DFT results

compound & space group & system & functional & remark & result \\
\hline
Ta$_{3}$Mo$_{2}$WB$_{6}$ & C2 & - & HISS & - & density of electronic states g(E) within roughly 0.4 eV on either side of the Fermi level 0.267 states/eV per atom \\
SrPt$_{4}$Si$_{4}$(1 0 0) surface & I422 & - & r2SCAN meta-GGA & - & electron work function 3.21 eV \\
Ca$_{3}$In$_{2}$Sn$_{4}$ & C2/m & Sn-119 Moessbauer spectrometry & r2SCAN meta-GGA & - & average isomer shift relative to CaSnO$_{3}$ or SnO$_{2}$ 2.10 mm/s \\
Hf$_{3}$ZrN$_{2}$S$_{2}$ & P3m1 & - & vdW-DF3-opt1 & - & density of electronic states g(E) within roughly 0.2 eV on either side of the Fermi level 0.396 states/eV per atom \\
LaCrSe3 & Pnma & (101) surface, ending in Se over La & r2SCAN meta-GGA & - & surface energy σ 0.65 J m⁻² \\
RuAsO4 & I41md & at 600 K & r2SCAN meta-GGA & - & median phonon mean free path for heat conduction 16 nm; median heat-carrier speed 4.2 km/s; median phonon lifetime (heat-carrying modes) 3.2 ps \\
LiCuZrSe$_{3}$ & P2$_{1}$/m & - & r2SCAN meta-GGA & - & E$_{f}$ -1.21 eV atom⁻¹ \\
ScNi$_{2}$ & Fd-3m & - & r2SCAN meta-GGA & - & total magnetic moment per atom 0.00 μ_B/atom \\
C$_{10}$H$_{8}$O$_{4}$ & P-1 & - & r2SCAN+rVV10 & - & electron effective mass for density of states calculations 2.3 m_0; effective density of states for electrons at T = 300 K 9e+19 per cm³; E$_{CB2}$ − E$_{CB1}$ 0.51 eV; hole eff. mass 4.4 m_0; hole density-of-states effective mass 5.7 m_0; effective valence band density of states (300 K) 3.5e+20 per cm³ \\
a-N$_{40}$O$_{20}$Si$_{40}$ & - & O-on-N antisite ($\mathrm{O_{N}}$) & HSE06 hybrid DFT & this method failed its lab check in oxides; a learned potential made the glass & σ of ε(+1/0) − E$_{VBM}$ over sites 0.14 eV; σ of ε(0/-1) − E$_{VBM}$ over sites 0.93 eV \\
La$_{2}$PtCu$_{3}$Ge$_{4}$ & P-4m2 & - & r2SCAN meta-GGA & - & lanthanum 5d occupation number per atom 2.3; mean energy of the filled lanthanum 5d states measured from the Fermi level -2.72 eV; lanthanum 4f occupation number per atom 0.2; mean energy of the filled lanthanum 4f states measured from the Fermi level -1.97 eV; platinum 5d occupation number per atom 9.0; mean energy of the filled platinum 5d states measured from the Fermi level -3.66 eV \\
SrCu15ZnGa8Al7Te32 & P1 & - & HSEsol & - & total magnetic moment per atom 0.00 μ_B/atom \\